- monoclinic C2H8ClN (#12): r2SCAN+D3(BJ) hole eff. mass (directional harmonic avg.) 2.067 m_e
- orthorhombic HHgOF (#31): r2SCAN-L (remark: doubtful) hole eff. mass (directional harmonic avg.) 1.453 m_e
- Ag2ZrF6 (P-31m): DFT-LDA (remark: doubtful) hole eff. mass (directional harmonic avg.) 8.444 m_e
- tetragonal Ba4Na4SeS3F4 (#107): vdW-DF2 (remark: doubtful) hole eff. mass (directional harmonic avg.) 1.193 m_e
- rhombohedral ordered ZnS0.2Te0.8 (#160): GGA-PBEsol hole eff. mass (directional harmonic avg.) 0.196 m_e, Hill-averaged shear modulus GH 24.86 GPa, Hill Young's modulus EH 64.58 GPa, elastic stiffness constant C11 91.05 GPa, elastic stiffness constant C12 36.40 GPa
- orthorhombic MgBe3Se3Te (#25): rMS-RPBEl hole eff. mass (directional harmonic avg.) 0.464 m_e
- Li4AgAu3S4 (C2/m): r²SCAN hole eff. mass (directional harmonic avg.) 0.442 m_e, highest Gamma-point phonon wavenumber of the calculated cell 401.7 1/cm, E_mix (ref. LiAgS and LiAuS, both Cmme) -3.572 meV/atom
- rhombohedral SrCu6F8 (#148), biaxially strained by +2.25% in the (0001) plane, cell otherwise fixed: r²SCAN (remark: doubtful) hole eff. mass (directional harmonic avg.) 5.235 m_e
- tetragonal CaOsO4 (#88): MS-PBEl hole eff. mass (directional harmonic avg.) 4.625 m_e, maximum local spin moment 1.081 Bohr magnetons
- rhombohedral Cs3MoO3H3 (#146), under uniaxial strain of +2% in the [1-100] direction, other dimensions fixed: GGA-PBEsol (remark: doubtful) hole eff. mass (directional harmonic avg.) 8.248 m_e
- rhombohedral ordered Mg0.8Zn0.2Te (#160): AM05 hole eff. mass (directional harmonic avg.) 0.367 m_e
- cubic Rb2AuBr (#225): vdW-DF3-opt2 hole eff. mass (directional harmonic avg.) 0.941 m_e, Hill-averaged shear modulus GH 10.65 GPa, Hill Young's modulus EH 26.41 GPa, elastic stiffness constant C11 33.33 GPa, elastic stiffness constant C12 8.78 GPa
- Na3AgAu2C6 (C2/m): GGA-PBEsol hole eff. mass (directional harmonic avg.) 0.828 m_e, Hill-averaged shear modulus GH 23.62 GPa, Hill Young's modulus EH 60.82 GPa, highest Gamma-point phonon wavenumber of the calculated cell 1992 1/cm, E_mix (ref. NaAgC2 and NaAuC2, both P4/mmm) -1.705 meV/atom, Poisson's ratio (Hill) 0.287
- rhombohedral GaBiSe2 (#166): GAM (remark: doubtful: the gap is so narrow that the bands may be inverted) hole eff. mass (directional harmonic avg.) 0.119 m_e
- monoclinic CaCd2S3 (#12), lattice parameters set to CaMg2S3 values: r²SCAN hole eff. mass (directional harmonic avg.) 0.467 m_e, Hill-averaged shear modulus GH 44.63 GPa, Hill Young's modulus EH 117.6 GPa, Poisson's ratio (Hill) 0.318, longitudinal wave velocity of the polycrystalline aggregate 5.697 km s⁻¹
- trigonal RbGeSbBr6 (#149): MS-B86bl (remark: doubtful) hole eff. mass (directional harmonic avg.) 6.557 m_e
- keatite (SiO2): SOGGA11 (remark: doubtful) hole eff. mass (directional harmonic avg.) 3.335 m_e
- hexagonal RbCsY2Se4 (#187): TM hole eff. mass (directional harmonic avg.) 0.591 m_e
- tetragonal RaAgSF (#129): r²SCAN hole eff. mass (directional harmonic avg.) 0.818 m_e
- rhombohedral Ba2TlSbO6 (#148): HSE (remark: doubtful) hole eff. mass (directional harmonic avg.) 0.720 m_e
- cubic Pb3WO6 (#225): mBJ hole eff. mass (directional harmonic avg.) 0.327 m_e
- monoclinic Ge4SeTe2S (#8): HLE16 hole eff. mass (directional harmonic avg.) 0.160 m_e, median optical transition energy 1.845 eV
- orthorhombic Mg2Cd2HgSe5 (#44): r2SCAN+SOC hole eff. mass (directional harmonic avg.) 0.330 m_e
- Sr3GeO5 (P-43m): GGA-PBEsol (remark: doubtful) hole eff. mass (directional harmonic avg.) 1.390 m_e